SrLa$_3$Au$_2$ (space group Pmc2$_1$) by r²SCAN -> formation energy -0.59 eV/atom
CrAgGe$_2$ (space group Pmm2) by r²SCAN -> formation energy 0.05 eV/atom
KSc(SeO$_3$)$_2$ (space group P6$_3$mc) by r²SCAN -> formation energy -1.89 eV/atom
Hf$_2$IrAl$_3$ (space group P6$_3$/mmc) by r²SCAN -> formation energy -0.79 eV/atom
RbY$_2$CsS$_4$ (space group P$\bar{6}$m2) by GGA-PBEsol -> formation energy -1.91 eV/atom
SrCa$_5$Zn$_4$ (space group P4/mmm) by r²SCAN -> formation energy -0.17 eV/atom
ZrNbTiN$_3$ (space group P6$_3$22) by HSE -> formation energy -1.29 eV/atom
Cu$_2$HgBeO$_5$ (space group P1) by r2SCAN+rVV10 -> formation energy -1.07 eV/atom
In$_2$NAs (space group P3m1) by SevenNet-l3i5 (machine-learned potential) -> formation energy 0.23 eV/atom
CuGeNS (space group P6$_3$mc) by r²SCAN -> formation energy 0.67 eV/atom
KSbBr6 (space group P42/m) by r2SCAN+rVV10 -> formation energy -0.86 eV/atom
Y$_4$SnGeSe$_2$ (space group I$\bar{4}$m2) by r2SCAN+rVV10 -> formation energy -1.57 eV/atom
In$_2$Te$_2$S (space group Imm2) by r2SCAN+rVV10 -> formation energy -0.49 eV/atom
TiVCN (space group R3m) by SevenNet-0 (machine-learned potential) -> formation energy -1.06 eV/atom
InGa$_2$AlSb$_4$ (space group Aem2) by SevenNet-l3i5+D3(BJ) (machine-learned potential) -> formation energy -0.07 eV/atom
CuAt (space group F$\bar{4}$3m) by r2SCAN+rVV10 -> formation energy 0.04 eV/atom